Simulation summary

With r2SCAN+D4, we obtain for Sc2S3 (space group R-3m) a volume of the conventional unit cell (hexagonal axes, Z = 3) of 321.0 Å³ and a volume per atom of 21.40 Å³.
With r2SCAN+rVV10, we obtain for monoclinic Sn(BF4)2 (space group C2/m, #12) a volume of the conventional unit cell of 255.4 Å³, a number of atoms in the cell of 22 and a volume per atom of 11.61 Å³.